Computed values

r²SCAN run on Sr2TiIrO6 in Fm-3m finished: mean Bader charge (Sr) = 1.64 e, mean Bader charge (Ti) = 2.29 e, mean Bader charge (Ir) = 1.82 e, mean Bader charge (O) = -1.23 e
r²SCAN run on Ge5Pt5Ta4 in I-4 finished: mean Bader charge (Ta) = 1.67 e, mean Bader charge (Pt) = -1.48 e, mean Bader charge (Ge) = 0.15 e
r²SCAN run on Be2NpSi2 in P4/nmm finished: mean Bader charge (Np) = 1.30 e, mean Bader charge (Be) = 1.39 e, mean Bader charge (Si) = -2.04 e
r²SCAN run on CeLi2O6Te in R-3 finished: mean Bader charge (Li) = 0.90 e, mean Bader charge (Ce) = 2.47 e, mean Bader charge (Te) = 3.46 e, mean Bader charge (O) = -1.29 e
r²SCAN run on Ag2Sc3Zn9 in Immm finished: mean Bader charge (Sc) = 1.55 e, mean Bader charge (Ag) = -0.61 e, mean Bader charge (Zn) = -0.38 e
r2SCAN+rVV10 run on C12H10Dy2O16 in P-1 finished: mean Bader charge (Dy) = 2.35 e, mean Bader charge (H) = 0.53 e, mean Bader charge (C) = 0.87 e, mean Bader charge (O) = -1.28 e
r²SCAN run on AsSc4SiTe2 in P2/m finished: mean Bader charge (Sc) = 1.61 e, mean Bader charge (Si) = -1.99 e, mean Bader charge (As) = -1.82 e, mean Bader charge (Te) = -1.31 e
r2SCAN+rVV10 run on C14H14N2O2S in P-1 finished: mean Bader charge (C) = 0.18 e, mean Bader charge (H) = 0.10 e, mean Bader charge (O) = -1.20 e, mean Bader charge (N) = -0.86 e, mean Bader charge (S) = 0.26 e
r²SCAN run on CCo2GdSi in Cmcm finished: mean Bader charge (Gd) = 1.67 e, mean Bader charge (Co) = -0.18 e, mean Bader charge (Si) = -0.11 e, mean Bader charge (C) = -1.20 e
r²SCAN run on RuSiSr in P4/nmm finished: mean Bader charge (Sr) = 1.28 e, mean Bader charge (Ru) = -1.08 e, mean Bader charge (Si) = -0.20 e
r²SCAN run on InIr2La6 in C2/m finished: mean Bader charge (La) = 0.93 e, mean Bader charge (Ir) = -1.90 e, mean Bader charge (In) = -1.77 e
r²SCAN run on Hf4Ir3Pd in Pm finished: mean Bader charge (Hf) = 1.74 e, mean Bader charge (Ir) = -1.88 e, mean Bader charge (Pd) = -1.29 e
r2SCAN+rVV10 run on C12H21N2NaS in P-1 finished: mean Bader charge (Na) = 0.87 e, mean Bader charge (C) = 0.12 e, mean Bader charge (N) = -1.10 e, mean Bader charge (H) = 0.02 e, mean Bader charge (S) = -0.55 e
r²SCAN run on YNi2Ga3 in P6/mmm finished: mean Bader charge (Y) = 1.66 e, mean Bader charge (Ni) = -0.48 e, mean Bader charge (Ga) = -0.24 e
r²SCAN run on CoNa5O2Se in P4/mmm finished: mean Bader charge (Na) = 0.84 e, mean Bader charge (Co) = 0.26 e, mean Bader charge (O) = -1.40 e, mean Bader charge (Se) = -1.65 e
r2SCAN+rVV10 run on C18H30N8NiO10 in P-1 finished: mean Bader charge (Ni) = 1.35 e, mean Bader charge (C) = 0.60 e, mean Bader charge (O) = -1.28 e, mean Bader charge (N) = -1.08 e, mean Bader charge (H) = 0.31 e
r²SCAN run on TiPd3Cu in Cmcm finished: mean Bader charge (Ti) = 1.57 e, mean Bader charge (Pd) = -0.51 e, mean Bader charge (Cu) = -0.04 e
r²SCAN run on Y2Mn12P7 in P-6 finished: mean Bader charge (Y) = 1.68 e, mean Bader charge (Mn) = 0.58 e, mean Bader charge (P) = -1.47 e
r2SCAN+U run on Cr2NaO8Th in I-4m2 finished: mean Bader charge (Na) = 0.90 e, mean Bader charge (Cr) = 2.17 e, mean Bader charge (Th) = 2.87 e, mean Bader charge (O) = -1.01 e
r2SCAN+rVV10 run on C15H16FeO2 in P21 finished: mean Bader charge (Fe) = 0.83 e, mean Bader charge (H) = 0.07 e, mean Bader charge (C) = 0.03 e, mean Bader charge (O) = -1.19 e
r²SCAN run on silver(I) arsenate in R3c finished: mean Bader charge (Ag) = 0.66 e, mean Bader charge (As) = 2.76 e, mean Bader charge (O) = -1.18 e
r2SCAN+rVV10 run on Br3CdIn in Pnma finished: mean Bader charge (Cd) = 1.08 e, mean Bader charge (In) = 0.75 e, mean Bader charge (Br) = -0.61 e
r²SCAN run on AlH6KMg in P312 finished: mean Bader charge (K) = 0.84 e, mean Bader charge (Mg) = 1.68 e, mean Bader charge (Al) = 2.38 e, mean Bader charge (H) = -0.82 e
r2SCAN+rVV10 run on SSb5Y6 in C2/m finished: mean Bader charge (Y) = 1.74 e, mean Bader charge (Sb) = -1.78 e, mean Bader charge (S) = -1.56 e